compound  space group  functional  result
CaYTe$_2$  R$\bar{3}$m  r2SCAN+rVV10  mean Bader atomic volume of calcium 14.5 Å³; mean Bader atomic volume of yttrium 17.4 Å³; mean Bader atomic volume of tellurium 44.2 Å³
CoFeCl4  P-42c  r2SCAN+U+rVV10  m*$_{DOS}$ (electrons) 4.9 mₑ; effective density of states in the conduction band at room temperature 2.7e+20 cm^-3; energy offset of the next same-spin conduction band 0.00 eV; separation between the spin-up and spin-down conduction band minima 0.27 eV; effective mass (holes) 5.5 mₑ; m$_{dh}$* 5.6 mₑ